DFT results

Calculations on BaNiO2 (barium nickel oxide) in Cmcm (for T = 600 K) with r2SCAN+U yield a phonon thermal conductivity of 3.0 W/mK, a lattice thermal conductivity κ_pure of isotopically pure material of 3.0 W/mK, a lattice thermal conductivity at a grain size of 100 nm of 2.8 W/mK, a lattice thermal diffusivity αL of 1.2 mm²/s, a constant-volume heat capacity of 2.49 MJ/(m³ K) and a heat-capacity-weighted anharmonic phonon linewidth as a percentage of frequency of 4.9. With r2SCAN meta-GGA, we obtain for Sr3CuSb2O9 in C2/m (remark: elastically unstable) an elastic constant C11 of 274 GPa, an elastic constant C12 of 87.4 GPa, an elastic constant C13 of 92.6 GPa, an elastic constant C22 of 242 GPa, an elastic constant C23 of 81.8 GPa and an elastic constant C33 of 278 GPa. Calculations on Bi4Sb3Te in Pm with phonons alone in r2SCAN, at 300 K yield an electronic mean free path ℓ at T = 300 K of 2.25 nm. With PET-MAD, by classical dynamics at 300 K, we obtain for Rh2Si (rhodium silicide) in Pnma (temperature: 1600) an αL(300 K) from MD with a universal MLIP of 10.9 10⁻⁶/K. Calculations on the (111) surface of MnScN2 (manganese scandium nitride) in C2/m with r2SCAN meta-GGA yield a γ_surf of 0.89 J/m². Calculations on LaAuZn2Ge (lanthanum gold zinc germanide) in I4mm with r2SCAN meta-GGA yield an ωp of 4.70 eV, a r.m.s. Fermi speed of 6.49 ×10⁵ m/s, a ρ0 × λ of 15.3 ×10⁻¹⁶ Ω m², an ωp,min of 4.46 eV, a max. plasma freq. of 4.82 eV and an electrical resistivity times electron mean free path (ρ·λ) for transport along the best axis of 14.1 ×10⁻¹⁶ Ω m². With DFT (PBEsol), we obtain for the La-Pt-Cu-Ga compound LaPt4CuGa2 in C2/m ((001) in-plane biaxial strain of +1.5%, no out-of-plane cell relaxation) (remark: doubtful: it relaxed to a cell whose proportions differ from the given one's by over 8%) a near-Fermi-level density of states (DOS, window half-width ≈ 0.2 eV) of 0.442 states/eV per atom, an energy relative to the unstrained structure of 8.445 meV/atom and a mean in-plane stress σ∥ (positive = tensile) of 5.311 GPa. Calculations on LaInPO in R-3m with r2SCAN meta-GGA yield a dE_g/dP of 22.4 meV/GPa, a theoretical volumetric deformation potential of the energy gap of -1.83 eV, a theoretical volume deformation potential of the minimum direct band gap of -5.54 eV and a bulk modulus of 81.9 GPa.